Computed values

r²SCAN+rVV10 predicts that tetragonal NdAuSb2 (No. 129) has a density of states at the Fermi energy including spin-orbit interaction of 0.28 per eV per atom.